Computed values

## ordered InAs0.75Sb0.25 [R3m]
MACE-MPA-0 (machine-learned potential) results
conventional cell volume (hexagonal axes, 24 atoms): 751.8 Å³

## V6CoPd [Pm-3]
DFT (r2SCAN) results
conventional cell volume (Z = 1): 103.9 Å³
volume per atom: 12.99 Å³

## MgZnGe [P4/nmm]
DFT (r2SCAN) results
conventional cell volume (Z = 2): 107.6 Å³
volume per atom: 17.94 Å³

## WTeCrO9 [P3m1]
DFT (PBE) results
conventional cell volume: 159.6 Å³
number of atoms in the cell: 12

## Zr2CoRu [P4/mmm]
DFT (r2SCAN) results
conventional cell volume: 67.96 Å³
number of formula units Z: 1

## B2AsP [P-4m2]
hybrid DFT (HSE06) results
conventional cell volume (Z = 1): 50.06 Å³
volume per atom: 12.51 Å³

## BaH2SiP4O14 [P-1]
DFT (r2SCAN) results
conventional cell volume (Z = 1): 258.1 Å³

## Zr4AlIn [Cm]
PET-OMat-S (machine-learned potential) results
conventional cell volume: 1036 Å³
number of formula units Z: 8

## KW2O4F5 [C2/c]
HSE06+D3 results
conventional cell volume (48 atoms): 757.0 Å³

## Hg5GaP2O [I2_12_12_1]
r2SCAN+rVV10 results
conventional cell volume (36 atoms): 942.5 Å³

## rhombohedral cobalt hexafluorozirconate [R-3]
r2SCAN+U results
conventional cell volume (hexagonal axes, Z = 3): 361.9 Å³
volume per atom: 15.08 Å³

## Zr7Mo [P4/mmm]
MS-B86bl results
conventional cell volume: 173.5 Å³
number of atoms in the cell: 8
volume per atom: 21.69 Å³

## C12H24Cl2CuN4O18Sr2 [P-1]
r2SCAN+rVV10 results
conventional cell volume: 634.4 Å³
number of atoms in the cell: 63

## Ba3Sr4Au2 [C2/m]
DFT (r2SCAN) results
conventional cell volume: 936.5 Å³
number of atoms in the cell: 18
volume per atom: 52.03 Å³

## Cs2Rb2OIBr [I4mm]
hybrid DFT (HSE06) results
conventional cell volume (14 atoms): 592.6 Å³

## AgLaF4 [P4/mmm]
PBEsol+D3(BJ) results
conventional cell volume: 92.00 Å³
number of atoms in the cell: 6